Calculated properties

At the r2SCAN+rVV10 level, triclinic C4H6N4O8 (space group P-1) shows a nearest neighbours (C–H) of 1.09 Å, a nearest neighbours (O–N) of 1.21 Å and a nearest neighbours (C–C) of 1.51 Å.
According to r2SCAN meta-GGA, monoclinic Ir3Te2Se4 (space group C2/m) has a nearest neighbours (Ir–Se) of 2.45 Å and a nearest neighbours (Ir–Te) of 2.62 Å.
At the r2SCAN meta-GGA level, CaAg4Ga2 (space group R-3m) shows a nearest neighbours (Ag–Ga) of 2.64 Å and a nearest neighbours (Ca–Ga) of 3.20 Å.
According to r2SCAN meta-GGA, cubic Zr3Pd (space group Pm-3n) has a nearest neighbours (Zr–Zr) of 2.74 Å and a nearest neighbours (Zr–Pd) of 3.06 Å.
According to r2SCAN meta-GGA, orthorhombic Ce3Pb5Sn2 (space group Cmmm) has a nearest neighbours (Sn–Sn) of 3.05 Å, a nearest neighbours (Ce–Pb) of 3.33 Å and a nearest neighbours (Pb–Pb) of 3.33 Å.
At the r2SCAN+rVV10 level, tetragonal TlPbAcBr6 (space group P42nm) shows a nearest neighbours (Pb–Br) of 3.00 Å, a nearest neighbours (Ac–Br) of 3.03 Å and a nearest neighbours (Tl–Br) of 3.21 Å.
According to r2SCAN meta-GGA, tetragonal SrCa2LaPd (space group P4/mmm) has a nearest neighbours (La–Pd) of 2.81 Å, a nearest neighbours (Ca–Pd) of 2.94 Å and a nearest neighbours (Sr–Ca) of 4.06 Å.
At the r2SCAN meta-GGA level, tetragonal Hf2MnZn (space group P4/mmm) shows a nearest neighbours (Hf–Mn) of 2.85 Å and a nearest neighbours (Hf–Zn) of 2.85 Å.
According to r2SCAN+rVV10, wurtzite ZnTe has a nearest neighbours (Zn–Te) of 2.63 Å.
According to r2SCAN+rVV10, triclinic CuC10N2H6I4Cl2 (space group P-1) has a nearest neighbours (C–H) of 1.08 Å, a nearest neighbours (C–N) of 1.33 Å, a nearest neighbours (C–C) of 1.38 Å, a nearest neighbours (Cu–N) of 1.96 Å, a nearest neighbours (C–I) of 2.09 Å and a nearest neighbours (Cu–Cl) of 2.30 Å.
At the r2SCAN+rVV10 level, monoclinic RbPb2LaBr8 (space group P2/m) shows a nearest neighbours (La–Br) of 2.93 Å, a nearest neighbours (Pb–Br) of 2.95 Å and a nearest neighbours (Rb–Br) of 3.30 Å.
According to r2SCAN meta-GGA, ZrVAs (space group I4/mmm) has a nearest neighbours (V–As) of 2.61 Å and a nearest neighbours (Zr–As) of 2.75 Å.
According to r2SCAN+rVV10, monoclinic Ca2ZnSbP (space group P21/m) has a nearest neighbours (Zn–P) of 2.25 Å, a nearest neighbours (Zn–Sb) of 2.61 Å and a nearest neighbours (Ca–P) of 2.79 Å.
At the r2SCAN+rVV10 level, monoclinic RbTlSiTeSe2 (space group C2/m) shows a nearest neighbours (Si–Se) of 2.23 Å, a nearest neighbours (Si–Te) of 2.56 Å, a nearest neighbours (Tl–Se) of 3.03 Å and a nearest neighbours (Rb–Se) of 3.44 Å.
According to r2SCAN meta-GGA, orthorhombic Ti4Ir3Pd (space group Pmma) has a nearest neighbours (Ti–Ir) of 2.64 Å and a nearest neighbours (Ti–Pd) of 2.71 Å.
According to r2SCAN+rVV10, triclinic C13H9NO6 (space group P-1) has a nearest neighbours (H–O) of 1.03 Å, a nearest neighbours (C–H) of 1.08 Å, a nearest neighbours (C–O) of 1.20 Å, a nearest neighbours (O–N) of 1.23 Å and a nearest neighbours (C–C) of 1.37 Å.